| crystal | symmetry | theory | remark | result |
|---|---|---|---|---|
| SrAl4C2N2 | P4_2/m, tetragonal | DFT (r2SCAN) | - | total magnetic moment per formula unit 0.00 μB |
| Al4Sb3As | P-43m, cubic | r2SCAN+rVV10 | - | magnetic moment 0.00 μB/formula unit |
| Heusler TmCu2In | - | DFT (r2SCAN) | 4f moments left out | net moment 0.00 μB/formula unit |
| hexagonal InGaO3 | P6_3/mmc, hexagonal | r2SCAN+rVV10 | - | net moment 0.00 μB/formula unit |
| NiMn3Fe4O12 | R32, rhombohedral | r2SCAN+U | - | net moment per formula unit 0.00 μB |
| Cd2Si2AsP3 | C2, monoclinic | DFT (r2SCAN) | - | magnetic moment 0.00 μB/formula unit |
| InSb3Se6 | P2_1/m, monoclinic | DFT (r2SCAN) | - | total spin moment 0.00 μB/formula unit |
| Co3Ag3Sn2 | Pmm2, orthorhombic | DFT (PBEsol) | another spin order may be lower | magnetic moment per formula unit 4.11 μB |
| Y2Sc2Te3Se2S2 | P2/m, monoclinic | DFT (r2SCAN) | - | total magnetic moment 0.00 μB per formula unit |
| Mn3IrCu3Te | C2/m, monoclinic | DFT (r2SCAN) | - | total magnetic moment per formula unit 0.00 μB |
| MgTa2O5 | P2/c, monoclinic | DFT (r2SCAN) | - | net magnetic moment 0.00 μB/formula unit |
| La8Zn7GeC8 | Cm, monoclinic | DFT (r2SCAN) | the magnetic order is undecided | net magnetic moment 0.75 μB per formula unit |
| Na3VO4 | P-43m | DFT (r2SCAN) | - | net magnetic moment 0.00 μB per formula unit |
| Nd3TaO7 | C222_1, orthorhombic | DFT (PBEsol) | 4f moments left out | net moment 0.00 μB/formula unit |
| Cd3Cu4O7 | Imm2 | DFT (PBEsol) | - | net moment per formula unit 0.22 μB |
| Na2PdH4 | I4/mmm, tetragonal | hybrid DFT (HSE06) | - | net magnetic moment 0.00 μB per formula unit |
| Ga3GeS3 | R-3m | r2SCAN+D4 | - | total spin moment 0.00 μB per formula unit |
| Pd8GaSn2 | P4/mmm, tetragonal | DFT (r2SCAN) | - | net moment per formula unit 0.00 μB |
| GaAlGe2Si4Te2 | R-3m, rhombohedral | r2SCAN+rVV10 | - | total magnetic moment 0.00 μB per formula unit |
| RhBi | Cmcm | DFT (PBEsol) | - | total spin moment 0.00 μB/formula unit |
| LiRhTe4 | P2_1/c, monoclinic | DFT (r2SCAN) | - | total magnetic moment 0.00 μB per formula unit |
| Ag2ZrTeO6 | R-3, rhombohedral | hybrid DFT (HSE06) | - | total magnetic moment 0.00 μB per formula unit |
| Ni5Ga6 | P-3m1 | DFT (r2SCAN) | - | total magnetic moment per formula unit 0.00 μB |
| Ni2(PO4)F | Cc, monoclinic | DFT (r2SCAN) | - | magnetic moment 0.00 μB/formula unit |
| In2AlAsP2 | P1 | r2SCAN+rVV10 | - | total spin moment 0.00 μB/formula unit |
| SmVSb3 | Pbcm, orthorhombic | DFT (PBEsol) | 4f moments left out | total magnetic moment 0.00 μB per formula unit |
| Li2VO2(AsO4) | Pna2_1, orthorhombic | r2SCAN+U | - | net moment per formula unit 0.00 μB |
| Sc2NiH9 | Immm, orthorhombic | DFT (r2SCAN) | - | total magnetic moment per formula unit 0.00 μB |
| Ba2Ni3N2 | Cmce, orthorhombic | r2SCAN+rVV10 | - | total spin moment per formula unit 1.20 μB |
| Ba3In2WO9 | P-3m1, trigonal | DFT (r2SCAN) | - | net magnetic moment 0.00 μB/formula unit |
| Sc6ReO12 | R-3 | DFT (PBEsol) | other calculations of this phase find no net moment | total spin moment 1.00 μB per formula unit |
| Fe4Ag5 | I4/mmm, tetragonal | r2SCAN+rVV10 | another spin order may be lower | total magnetic moment 11.42 μB/formula unit |